Calculated properties

ZnO(11-20)/BaCu₂O₂(100) interface; r2SCAN+rVV10; work of separation: 1.61 J/m²; shortest distance across: 1.84 Å; interface dipole: 1.86 eV